Q: What does r2SCAN meta-GGA give for ErFeSi (space group P4/nmm)?
A: The volume of the conventional unit cell is 106.9 Å³ and the number of formula units Z is 2.

Task: estimate the DFT (PBEsol) result for InGaAlP₃ (space group P3m1, #156).
Answer: volume of the conventional unit cell (Z = 1) 131.5 Å³ and volume per atom 21.92 Å³

Task: estimate the r²SCAN+rVV10 result for RuClF₄ (space group C2/m, #12).
Answer: volume of the conventional unit cell 371.3 Å³, number of formula units Z 4 and volume per atom 15.47 Å³

Q: What does PBEsol+D3(BJ) give for RbNa2P (space group Pmmn)?
A: The volume of the conventional unit cell (8 atoms) is 217.3 Å³ and the volume per atom is 27.17 Å³.

Q: What does DFT (PBEsol) give for AlCo₆P₄ (space group P6̄m2, #187)?
A: The volume of the conventional unit cell (Z = 1) is 119.7 Å³.

Q: What does DFT (PBEsol) give for Ra2SrCa (space group F-43m)?
A: The volume of the conventional unit cell (16 atoms) is 871.0 Å³ and the volume per atom is 54.44 Å³.

Task: estimate the r2SCAN meta-GGA result for Sr₂Ni₄ZnGe₃ (space group P4̄m2, #115).
Answer: volume of the conventional unit cell 172.2 Å³ and number of atoms in the cell 10

Task: estimate the optB88-vdW result for SnSi3 (space group Fmm2).
Answer: volume of the conventional unit cell (16 atoms) 413.1 Å³ and volume per atom 25.82 Å³

Q: What does DFT (PBEsol) give for LiGaSeS (space group I212121)?
A: The volume of the conventional unit cell is 340.0 Å³ and the number of formula units Z is 4.

Task: estimate the DFT (PBEsol) result for CdAgPO₄ (space group Cmcm, #63).
Answer: volume of the conventional unit cell 346.2 Å³ and number of atoms in the cell 28

Task: estimate the r²SCAN+rVV10 result for CaAu₂SnSe₄ (space group I222, #23).
Answer: volume of the conventional unit cell 433.6 Å³, number of atoms in the cell 16 and volume per atom 27.10 Å³

Task: estimate the r2SCAN meta-GGA result for Cs₃RbAs₄H₄ (space group P1, #1).
Answer: volume of the conventional unit cell 347.0 Å³ and number of formula units Z 1

Q: What does HSE06 hybrid DFT give for rock-salt CaTe?
A: The volume of the conventional unit cell (8 atoms) is 259.9 Å³.

Task: estimate the DFT (PBE) result for rock-salt ScN.
Answer: volume of the conventional unit cell 91.76 Å³ and number of atoms in the cell 8

Task: estimate the r²SCAN+U result for CaTi₂O₄ (space group I4₁/a, #88).
Answer: volume of the conventional unit cell 353.9 Å³ and number of atoms in the cell 28

Q: What does GFN1-xTB (tight binding) give for wurtzite InAs?
A: The volume of the conventional unit cell (Z = 2) is 112.4 Å³.